Simulation summary

At the rev-vdW-DF2 level, GaBrCl (C2/m, #12) shows a net moment per formula unit of 0.00 μB.

According to r2SCAN+rVV10, CaPtCu (Pnma, #62) has a total magnetic moment per formula unit of 0.00 μB.

According to DFT (r2SCAN), TaNiIr2 (Cmcm, #63) has a total spin moment per formula unit of 0.00 μB.

According to DFT (PBE), Sc3Al8Si (P4/mmm) has a total magnetization of 0.00 μB per formula unit.

At the r2SCAN+rVV10 level, ZrSnTe (P4/nmm) shows a total spin moment of 0.00 μB per formula unit.

At the DFT (r2SCAN) level, Ti3RuCd2 (P4/mmm, #123) shows a magnetic moment per formula unit of 0.13 μB.

At the DFT (r2SCAN) level, U4Zr5C9 (P-3m1, #164) shows a total magnetic moment per formula unit of 0.00 μB.

According to r2SCAN+rVV10, Ba3MnPaS6 (R-3c) has a magnetic moment per formula unit of 0.00 μB.